Simulation summary

- cubic HfCu3 (space group Pm-3m, No. 221): rMS-RPBEl average DOS within approximately ±0.4 eV of the Fermi level 0.949 states/eV per atom